Task: estimate the ensemble Monte Carlo (on r²SCAN's valleys corrected by HSE06) result for ordered Cd<sub>0.2</sub>Zn<sub>0.8</sub>Se (I-4m2, No. 119).
Answer: percentage fall in electron velocity from its maximum on doubling the field 31 %, peak electron drift velocity 1.81 10⁷ cm/s, applied field needed to bring electrons to 90% of their highest drift velocity 22 kV/cm, μ<sub>e</sub> along the field (Monte Carlo) 870 cm² V⁻¹ s⁻¹, threshold field E<sub>th</sub> for peak electron velocity 28 kV/cm and ensemble-averaged electron energy at a field strength of 100 kV/cm 1.210 eV